DFT results

P6₃mc ZnS(101̄0) [4H polytype] deposited on Pnma BiCuS₂(001) was studied in r2SCAN+rVV10, where its ideal work of separation (W_sep) equals 0.602 J/m², its shortest film–substrate distance equals 2.29 Å and its interface dipole Δ equals 0.219 eV. SrO(110) with an Os(0001) overlayer was studied in r2SCAN+rVV10 (remark: this method failed a lab check: a work of adhesion's change between two substrates), where its separation work equals 1.33 J/m², its work of adhesion W_ad (at most 2γ_metal) equals 1.33 J/m² and its wetting angle equals 130 deg.